First-principles data

compound & symmetry & theory & lattice contribution to the thermal conductivity along a at 300 K (Boltzmann transport, r2SCAN functional) [W m⁻¹ K⁻¹] & lattice thermal cond. κ_latt ∥ b (T = 300 K, r2SCAN, Boltzmann eq.) [W m⁻¹ K⁻¹] & c-axis phonon thermal conductivity κph at T = 300 K (Boltzmann transport equation, r²SCAN meta-GGA) [W m⁻¹ K⁻¹] & phonon mean free path at which the normalized cumulative κL reaches 0.5 (BTE with r2SCAN, T = 300 K) [nm] & average LTC at 300 K excluding isotope scattering, from r2SCAN Boltzmann transport calculations [W m⁻¹ K⁻¹] & four-phonon contribution to the total scattering rate of heat-carrying phonons at 300 K (dispersion-corrected r2SCAN) [%] \\
\hline
tetragonal Ga4GeSb2Se & I-42m & r2SCAN+rVV10 & 10.08 & 10.08 & 9.41 & 100.2 & 10.03 & 11.2 \\